DFT results

Calculations on Pb4MgS5 [R-3m] with r2SCAN yield a conventional cell volume (hexagonal axes, 30 atoms) of 744.6 Å³.